DFT results

TaMo₂Si₆ (C222) was studied in DFT-r2SCAN, where its R(450 nm) equals 51 %, its R(550 nm) equals 52 %, its R(633 nm) equals 52 % and its R(650 nm) equals 52 %.
BaPdScS₃ (Cmcm) was studied in DFT-r2SCAN, where its R(450 nm) equals 34 %, its R(550 nm) equals 26 %, its R(633 nm) equals 24 % and its R(650 nm) equals 23 %.
Within DFT-r2SCAN, Sc₄PdAu₃ (Pmmm) is found to have a R(450 nm) of 25 %, a R(550 nm) of 32 %, a R(633 nm) of 53 % and a R(650 nm) of 56 %.
Within DFT-r2SCAN, LaMoPO (P4/nmm) is found to have a R(450 nm) of 37 %, a R(550 nm) of 45 %, a R(633 nm) of 44 % and a R(650 nm) of 43 %.
Within DFT-r2SCAN, Ca₂Cu₂Al₃ (C2/m) is found to have a R(450 nm) of 57 %, a R(550 nm) of 56 %, a R(633 nm) of 60 % and a R(650 nm) of 60 %.
Within DFT-r2SCAN, La₂RhP (Amm2) is found to have a R(450 nm) of 46 %, a R(550 nm) of 45 %, a R(633 nm) of 48 % and a R(650 nm) of 48 %.
Within DFT-r2SCAN, Fe₂AlB₂ (P4/mbm) is found to have a R(450 nm) of 46 %, a R(550 nm) of 46 %, a R(633 nm) of 52 % and a R(650 nm) of 53 %.
Sr₂Sn₂As₂P (C2/m) was studied in r2SCAN+rVV10, where its R(450 nm) equals 38 %, its R(550 nm) equals 36 %, its R(633 nm) equals 34 % and its R(650 nm) equals 34 %.
Within DFT-r2SCAN, YMg4Rh5 (P4/mmm) is found to have a R(450 nm) of 48 %, a R(550 nm) of 55 %, a R(633 nm) of 59 % and a R(650 nm) of 60 %.
Within DFT-r2SCAN, FeNiPt₂ (P4/mmm) is found to have a R(450 nm) of 70 %, a R(550 nm) of 63 %, a R(633 nm) of 63 % and a R(650 nm) of 63 %.
Within DFT-r2SCAN, Pd₄CuSb (C2/m) is found to have a R(450 nm) of 54 %, a R(550 nm) of 58 %, a R(633 nm) of 62 % and a R(650 nm) of 63 %.
Within DFT-r2SCAN, Sc₆In₂N (Fm3̄m) is found to have a R(450 nm) of 46 %, a R(550 nm) of 42 %, a R(633 nm) of 50 % and a R(650 nm) of 49 %.
Within r2SCAN+rVV10, Sr₂CaRh (Cmcm) is found to have a R(450 nm) of 49 %, a R(550 nm) of 51 %, a R(633 nm) of 54 % and a R(650 nm) of 55 %.
Within DFT-r2SCAN, Ca₃Zn₃In (C2/m) is found to have a R(450 nm) of 56 %, a R(550 nm) of 62 %, a R(633 nm) of 68 % and a R(650 nm) of 68 %.
Ba₂SrSbN (P4/mmm) was studied in r2SCAN+rVV10, where its R(450 nm) equals 31 %, its R(550 nm) equals 30 %, its R(633 nm) equals 30 % and its R(650 nm) equals 30 %.
Mg₃Au₃Al₂ (P6₃/mcm) was studied in DFT-r2SCAN, where its R(450 nm) equals 71 %, its R(550 nm) equals 74 %, its R(633 nm) equals 74 % and its R(650 nm) equals 75 %.